DFT results

According to r2SCAN+rVV10, HfRu(110) on a GaAs(110) substrate has a shortest distance across of 2.48 Å and an interface dipole of 0.06 eV.

According to r2SCAN+rVV10, MgGeP2(001) on a SrO(100) substrate has a shortest distance across of 1.71 Å.

According to r2SCAN+rVV10, Ca(110) on a ZnO(11-20) substrate has a shortest distance across of 2.17 Å and an interface dipole of -1.48 eV.

At the r2SCAN+rVV10 level, BaAg5(0001) on a CaF2(111) substrate shows a shortest distance across of 2.65 Å and an interface dipole of 0.570 eV.

At the r2SCAN+rVV10 level, Cu3Sn(021) on a Bi2Te2S(0001) substrate shows a shortest distance across of 2.67 Å.

According to r2SCAN+rVV10, Pm-3m ScPt3(100) on Cmc21 Bi2GeO5(110), fit 3 has a shortest distance across of 1.97 Å and an interface dipole of 1.01 eV.

According to r2SCAN+rVV10, MnAl(001) on an InGaAs2(112) [zincblende (110)] substrate has a shortest distance across of 2.41 Å and an interface dipole of -0.59 eV.

At the r2SCAN+rVV10 level, MoB(001) on a GaSb(100) substrate shows a shortest distance across of 2.32 Å and an interface dipole of -0.329 eV.